Simulation summary

compound & space group & method & remark & result \\
\hline
Pm30CdN30S & R-3 & r2SCAN meta-GGA & - & unit-cell volume (hexagonal axes, 186 atoms) 3112 Å³ \\
Mg2Zn & C2/c & MACE-MPA-0 (machine-learned potential) & - & unit cell volume 236.8 Å³; number of formula units Z 4 \\
Xe & Fm-3m & rVV10 & - & conventional cell volume (4 atoms) 219.9 Å³ \\
InBPAs & R3m, #160 & PBE+D3(BJ) & - & volume of the conventional unit cell (hexagonal axes) 235.1 Å³; number of atoms in the cell 12; volume per atom 19.60 Å³ \\
CuGe$_3$ & Cmce, #64 & r2SCAN meta-GGA & - & unit cell volume 540.2 Å³; number of atoms in the cell 32 \\
CuSn$_2$ & Fm-3m, #225 & DFT-LDA & - & conventional cell volume (Z = 4) 255.1 Å³ \\
Cs2YBi & Cmcm & r2SCAN meta-GGA & - & unit cell volume (16 atoms) 1003 Å³ \\
YSn$_2$Ge & P4/mmm, #123 & r2SCAN meta-GGA & - & volume of the unit cell (Z = 1) 95.68 Å³ \\
Hf$_4$AlC$_2$Te & P-6m2, #187 & TM & - & unit-cell volume (Z = 1) 133.3 Å³ \\
TaV$_5$Rh$_2$ & P-4m2, #115 & DFT (PBEsol) & - & volume of the unit cell (Z = 1) 110.2 Å³ \\
Ba2IrAl & R3m & HSE06 hybrid DFT & - & cell volume (hexagonal axes, 12 atoms) 448.0 Å³ \\
MgCdZnMoO$_6$ & R3, #146 & SevenNet-l3i5 (machine-learned potential) & - & conventional cell volume (hexagonal axes) 352.5 Å³; number of atoms in the cell 30; volume per atom 11.75 Å³ \\
Sc2Rh3In2 & R-3m & HSE06 hybrid DFT & - & conventional cell volume (hexagonal axes, Z = 3) 382.5 Å³; volume per atom 18.21 Å³ \\
Fe$_7$Si$_2$O$_{12}$ & C2/c, #15 & MACE-MPA-0 (machine-learned potential) & doubtful & cell volume V 904.2 Å³; number of formula units Z 4 \\
Hg$_2$STe & P-4m2, #115 & PBE+D4+SOC & - & cell volume V 120.7 Å³; number of formula units Z 1 \\
orthorhombic I$_3$SrTl & Cmcm & DFT (PBE) & - & unit cell volume (20 atoms) 902.2 Å³; volume per atom 45.11 Å³ \\